Simulation summary

With r2SCAN+rVV10, we obtain for P4/mmm MnIr(112) grown on Fm-3m CaS(100) (remark: this method failed a lab check: work of separation) an ideal work of separation of 1.67 J m-2. Calculations on K2Pd(SO4)2 (space group P-1) with r2SCAN meta-GGA (remark: without LO-TO splitting) yield a highest-frequency Γ mode without LO–TO splitting of 1246 cm-1. Calculations on chalcopyrite BeSnP2 with r2SCAN meta-GGA yield an average linear thermal expansion coefficient at room temperature of 5.5 ppm/K, a mean CLTE, 300 K to 1000 K of 6.9 ppm/K, a mean linear CTE at room temperature (full QHA) of 5.6 ppm/K, an average Gruneisen parameter at room temperature of 0.75, a rate of pressure rise with temperature at constant volume at room temperature of 1.3 MPa/K and a volumetric expansion from zero-point vibrations relative to the static lattice of 0.68 % of volume. Calculations on Li3LuP2 (space group P-3m1) with r2SCAN meta-GGA yield a mean Bader basin volume V_Bader of Li of 3.4 Å^3, a mean Bader basin volume V_Bader of Lu of 14.7 Å^3 and a mean Bader basin volume V_Bader of P of 33.9 Å^3. Calculations on YAgZn2 (space group Fm-3m) with r2SCAN meta-GGA yield an unscreened intraband plasma energy of 4.84 eV, a position of the lowest plasmon resonance of 12.46 eV, a negative of the ratio of the real to the imaginary part of the permittivity at 633 nm of 0.48, a fraction of incident sunlight absorbed by an opaque specimen of 43 %, a visible light transmittance of a 10 nm film of 39 % and an average interband ε₂ between 800 and 2500 nm of 26. Calculations on In4AlGaN6 (space group Pm) (+2% axial strain in the [100] direction) with HSE06 hybrid DFT yield a softest optical mode frequency at q = 0 (negative if unstable) of 81.26 cm-1. Calculations on LiMnVO4 (space group Cmcm) (at 300 K) with r2SCAN+U yield a cubic anharmonic force as a percentage of the harmonic force at classical thermal displacements of 16, a percentage contribution of four-phonon processes to the scattering of heat-carrying phonons of 6 and a Wigner coherence term as a percentage of total κ_L of 7. Calculations on the (100) surface of YRuSi (space group P4/nmm) (6.2 Å film) with HISS yield a DOS near E_F (about ±0.2 eV) of 0.551 states/eV per atom. With r2SCAN+rVV10, we obtain for C4H12N2O8P2Zn2 (space group P-1) a number of electrons in occupied 2p states per C atom of 2.9, a DOS-weighted average of E − E_VBM over occupied C 2p states of -5.23 eV, a number of electrons in occupied 3p states per P atom of 1.1, a DOS-weighted average of E − E_VBM over occupied P 3p states of -4.81 eV, a number of electrons in occupied 2p states per O atom of 5.1 and a DOS-weighted average of E − E_VBM over occupied O 2p states of -2.67 eV. With PBEsol+SOC, we obtain for the CoCu(11-20) surface (space group R-3m) (thickness t = 5.0 Å) a DOS near E_F (about ±0.2 eV) of 0.819 states/eV per atom, a highest spin magnetic moment among all atomic sites of 1.812 μB and a maximum on-site orbital magnetic moment (absolute value) of 0.090 μB. With r2SCAN+rVV10, we obtain for Hf5SSe4Te5 (space group P3m1) (same cell size and shape as Pt5SSe4Te5) a DOS near E_F (about ±0.4 eV) of 0.228 states/eV per atom. Calculations on Pm-3m KTaO3(100) grown on Fd-3m C(100) with r2SCAN+rVV10 yield an ideal work of separation of 1.27 J m-2, a smallest cross-interface atomic separation of 1.31 Å and an interface dipole (ID) of -3.48 eV.